First-principles data

When NaSi2N3 (Cmc21) is calculated with r²SCAN, the unit cell volume is 253.0 Å³ and the number of atoms in the cell is 24.
When In4Ga3As7 (#160) is calculated with PET-OMat-S (machine-learned potential), the volume of the conventional unit cell (hexagonal axes) is 1142 Å³ and the number of atoms in the cell is 42.
We ran SevenNet-l3i5 (machine-learned potential) on In3Al2P2As3 (#160) and found that its conventional cell volume (hexagonal axes) is 775.8 Å³ and its number of formula units Z is 3.
We ran r²SCAN on KCu4S3 (P4/mmm) and found that its cell volume is 138.3 Å³ and its number of formula units Z is 1.
When LuNi3Ge2 (#191) is calculated with GGA-PBE, the unit cell volume (6 atoms) is 88.68 Å³.
We ran r²SCAN on ZrTiSi (#139) and found that its unit cell volume (Z = 4) is 210.7 Å³.
When titanium dioxide (#137) is calculated with vdW-DF-cx, the unit cell volume is 58.52 Å³ and the number of atoms in the cell is 6.
When dichromium carbide (#62) is calculated with r²SCAN, the unit-cell volume is 111.2 Å³ and the number of atoms in the cell is 12.